{"compound": "(C2H10N2)Br2", "space_group": "C2/m", "method": "r2SCAN+rVV10", "V_zz(Br) [×10²¹ V/m²]": -4.80, "EFG asymmetry parameter η at the Br site": 0.58, "unsigned quadrupole coupling constant (QCC) of Br [MHz]": 35.8, "highest ν_NQR(Br) [MHz]": 18.9}
{"compound": "zirconium palladium germanide (ZrPd7Ge2)", "space_group": "I4/mmm", "method": "DFT (r2SCAN)", "V_zz(Zr) [×10²¹ V/m²]": -0.98, "EFG asymmetry parameter η at the Zr site": 0.00, "unsigned quadrupole coupling constant (QCC) of Zr [MHz]": 4.16, "highest ν_NQR(Zr) [MHz]": 1.25, "V_zz(Ge) [×10²¹ V/m²]": -0.43, "EFG asymmetry parameter η at the Ge site": 0.00}
{"compound": "CaFeSi", "space_group": "Cmme", "method": "r2SCAN+rVV10", "V_zz(Si) [×10²¹ V/m²]": 0.88, "EFG asymmetry parameter η at the Si site": 0.63}
{"compound": "thallium lutetium manganese selenide (TlLuMnSe3)", "space_group": "Cmcm", "method": "r2SCAN+rVV10", "V_zz(Tl) [×10²¹ V/m²]": 2.87, "EFG asymmetry parameter η at the Tl site": 0.57, "V_zz(Lu) [×10²¹ V/m²]": 8.70, "EFG asymmetry parameter η at the Lu site": 0.24, "unsigned quadrupole coupling constant (QCC) of Lu [MHz]": 734, "highest ν_NQR(Lu) [MHz]": 156}
{"compound": "intermetallic SrMgPt2Sn", "space_group": "I-4m2", "method": "DFT (r2SCAN)", "V_zz(Sr) [×10²¹ V/m²]": 7.24, "EFG asymmetry parameter η at the Sr site": 0.00, "unsigned quadrupole coupling constant (QCC) of Sr [MHz]": 53.4, "highest ν_NQR(Sr) [MHz]": 8.90, "V_zz(Mg) [×10²¹ V/m²]": 0.50, "EFG asymmetry parameter η at the Mg site": 0.00}
{"compound": "Br1 Cl5 Cs2 Re1", "space_group": "I4mm", "method": "r2SCAN+rVV10", "V_zz(Cs) [×10²¹ V/m²]": -1.13, "EFG asymmetry parameter η at the Cs site": 0.20, "unsigned quadrupole coupling constant (QCC) of Cs [MHz]": 0.093, "highest ν_NQR(Cs) [MHz]": 0.020, "V_zz(Re) [×10²¹ V/m²]": 3.01, "EFG asymmetry parameter η at the Re site": 0.00}
{"compound": "LaY3", "space_group": "Cmcm", "method": "DFT (r2SCAN)", "V_zz(La) [×10²¹ V/m²]": 4.43, "EFG asymmetry parameter η at the La site": 0.63, "unsigned quadrupole coupling constant (QCC) of La [MHz]": 22.1, "highest ν_NQR(La) [MHz]": 4.53}
{"compound": "sodium calcium cerium fluoride (Na2CaCeF8)", "space_group": "I-4m2", "method": "DFT (r2SCAN)", "V_zz(Ca) [×10²¹ V/m²]": -0.33, "EFG asymmetry parameter η at the Ca site": 0.00, "unsigned quadrupole coupling constant (QCC) of Ca [MHz]": 0.326, "highest ν_NQR(Ca) [MHz]": 0.070, "V_zz(Ce) [×10²¹ V/m²]": -1.38, "EFG asymmetry parameter η at the Ce site": 0.00}
{"compound": "scandium ruthenium silicide (Sc6Ru5Si)", "space_group": "Cmmm", "method": "DFT (r2SCAN)", "V_zz(Si) [×10²¹ V/m²]": -0.11, "EFG asymmetry parameter η at the Si site": 0.21}
{"compound": "LaC2AtO6", "space_group": "C2/c", "method": "DFT (r2SCAN)", "V_zz(At) [×10²¹ V/m²]": 466, "EFG asymmetry parameter η at the At site": 0.00}
{"compound": "As1 B1 Ba1 F10", "space_group": "Pnma", "method": "DFT (r2SCAN)", "V_zz(Ba) [×10²¹ V/m²]": 5.87, "EFG asymmetry parameter η at the Ba site": 0.80, "unsigned quadrupole coupling constant (QCC) of Ba [MHz]": 33.5, "highest ν_NQR(Ba) [MHz]": 18.5, "V_zz(B) [×10²¹ V/m²]": -0.037, "EFG asymmetry parameter η at the B site": 0.89}
{"compound": "ordered Mg0.5Zn0.5Ni3N", "space_group": "Fm-3m", "method": "DFT (r2SCAN)", "V_zz(N) [×10²¹ V/m²]": 0.00}
{"compound": "Ca4PS2Cl", "space_group": "I4/mmm", "method": "DFT (r2SCAN)", "V_zz(P) [×10²¹ V/m²]": -1.83, "EFG asymmetry parameter η at the P site": 0.00, "V_zz(S) [×10²¹ V/m²]": 0.64, "EFG asymmetry parameter η at the S site": 0.00, "unsigned quadrupole coupling constant (QCC) of S [MHz]": 1.08, "highest ν_NQR(S) [MHz]": 0.538}
{"compound": "intermetallic YZn9Al2", "space_group": "I41/amd", "method": "DFT (r2SCAN)", "V_zz(Y) [×10²¹ V/m²]": 1.13, "EFG asymmetry parameter η at the Y site": 0.00, "V_zz(Al) [×10²¹ V/m²]": -1.48, "EFG asymmetry parameter η at the Al site": 0.29, "unsigned quadrupole coupling constant (QCC) of Al [MHz]": 5.24, "highest ν_NQR(Al) [MHz]": 1.55}
{"compound": "Na2NpTi2S6", "space_group": "C2/m", "method": "DFT (r2SCAN)", "V_zz(Na) [×10²¹ V/m²]": -0.40, "EFG asymmetry parameter η at the Na site": 0.46, "unsigned quadrupole coupling constant (QCC) of Na [MHz]": 1.00, "highest ν_NQR(Na) [MHz]": 0.520, "V_zz(Ti) [×10²¹ V/m²]": -3.52, "EFG asymmetry parameter η at the Ti site": 0.05}
{"compound": "intermetallic Ca2Zn3Al5", "space_group": "P-4m2", "method": "DFT (r2SCAN)", "V_zz(Ca) [×10²¹ V/m²]": 1.30, "EFG asymmetry parameter η at the Ca site": 0.12, "unsigned quadrupole coupling constant (QCC) of Ca [MHz]": 1.29, "highest ν_NQR(Ca) [MHz]": 0.275}
{"compound": "rubidium lithium ruthenium fluoride (Rb2LiRuF6)", "space_group": "Fm-3m", "method": "DFT (r2SCAN)", "V_zz(Rb) [×10²¹ V/m²]": 0.99, "EFG asymmetry parameter η at the Rb site": 0.00, "unsigned quadrupole coupling constant (QCC) of Rb [MHz]": 3.20, "highest ν_NQR(Rb) [MHz]": 1.60, "V_zz(Li) [×10²¹ V/m²]": -0.053, "EFG asymmetry parameter η at the Li site": 0.00}
{"compound": "Mg2 Se4 Si1", "space_group": "I-42m", "method": "r2SCAN+rVV10", "V_zz(Mg) [×10²¹ V/m²]": 0.58, "EFG asymmetry parameter η at the Mg site": 0.00, "unsigned quadrupole coupling constant (QCC) of Mg [MHz]": 2.81, "highest ν_NQR(Mg) [MHz]": 0.844, "V_zz(Si) [×10²¹ V/m²]": 0.84, "EFG asymmetry parameter η at the Si site": 0.00}
{"compound": "intermetallic Ag3Au12Sn", "space_group": "P4/mmm", "method": "DFT (r2SCAN)", "V_zz(Sn) [×10²¹ V/m²]": 2.72, "EFG asymmetry parameter η at the Sn site": 0.00}
{"compound": "KSrFe2I8", "space_group": "P1", "method": "r2SCAN+U+rVV10", "V_zz(K) [×10²¹ V/m²]": -0.93, "EFG asymmetry parameter η at the K site": 0.96, "unsigned quadrupole coupling constant (QCC) of K [MHz]": 1.36, "highest ν_NQR(K) [MHz]": 0.776, "V_zz(Sr) [×10²¹ V/m²]": -3.01, "EFG asymmetry parameter η at the Sr site": 0.59}
{"compound": "HfFe2Pd8", "space_group": "C2/m", "method": "DFT (r2SCAN)", "V_zz(Hf) [×10²¹ V/m²]": -3.30, "EFG asymmetry parameter η at the Hf site": 0.65, "unsigned quadrupole coupling constant (QCC) of Hf [MHz]": 269, "highest ν_NQR(Hf) [MHz]": 55.0, "V_zz(Fe) [×10²¹ V/m²]": 1.34, "EFG asymmetry parameter η at the Fe site": 0.13}
{"compound": "intermetallic La2MgPd5", "space_group": "I4mm", "method": "DFT (r2SCAN)", "V_zz(La) [×10²¹ V/m²]": -8.65, "EFG asymmetry parameter η at the La site": 0.39, "unsigned quadrupole coupling constant (QCC) of La [MHz]": 43.1, "highest ν_NQR(La) [MHz]": 9.09, "V_zz(Mg) [×10²¹ V/m²]": 1.92, "EFG asymmetry parameter η at the Mg site": 0.00}
{"compound": "scandium nickel silicide (Sc2Ni2Si)", "space_group": "C2/c", "method": "DFT (r2SCAN)", "V_zz(Sc) [×10²¹ V/m²]": 2.66, "EFG asymmetry parameter η at the Sc site": 0.64, "unsigned quadrupole coupling constant (QCC) of Sc [MHz]": 14.1, "highest ν_NQR(Sc) [MHz]": 2.90, "V_zz(Ni) [×10²¹ V/m²]": 4.28, "EFG asymmetry parameter η at the Ni site": 0.13}
{"compound": "Bi2 Nb2 O12 Pb1 Sr1 Ti1", "space_group": "I4mm", "method": "DFT (r2SCAN)", "V_zz(Sr) [×10²¹ V/m²]": 0.88, "EFG asymmetry parameter η at the Sr site": 0.00, "unsigned quadrupole coupling constant (QCC) of Sr [MHz]": 6.48, "highest ν_NQR(Sr) [MHz]": 1.08, "V_zz(Pb) [×10²¹ V/m²]": 5.16, "EFG asymmetry parameter η at the Pb site": 0.00}